Simulation summary

Crystal	Space group	Method	Remark	Result
TlLa2FeO6	P21/c	r²SCAN+U	-	maximum local spin magnetic moment μ<sub>spin</sub> within a sphere 3.98 Bohr magnetons; altermagnetic stabilisation energy, min E<sub>other</sub> − min E<sub>AM</sub> -2.2 meV per magnetic atom
ordered YTe<sub>0.2</sub>Se<sub>0.8</sub>	C2/m, no. 12	r²SCAN+rVV10	metallic, and in good metals electrons carry most of the heat	K/μ 2.32; longitudinal acoustic velocity 4.64 km s⁻¹; v<sub>t</sub> 2.43 km s⁻¹; v<sub>m</sub> 2.71 km s⁻¹; Debye temperature (Θ<sub>D</sub>) 278 K; minimum lattice contribution to the thermal conductivity 0.62 W/(m·K)
Cd<sub>2</sub>PbS<sub>3</sub>	C2/c, no. 15	r²SCAN-L	-	electron effective mass m* 0.27 m0
C8H24Cl4N2Pd	P42/mnm	r²SCAN+rVV10	-	average net Bader charge per N atom -1.06 e; average net Bader charge per H atom 0.08 e; average net Bader charge per Pd atom 0.63 e; average net Bader charge per C atom 0.23 e; average net Bader charge per Cl atom -0.58 e